First-principles data

r²SCAN gives tetragonal Pt7Ge2Sb [I4/mmm, tetragonal] a N(E_F) of 0.29 per eV per atom. r²SCAN gives monoclinic Ba8PdAgAu2 [P2/m, monoclinic] a N(E_F) of 0.79 per eV per atom.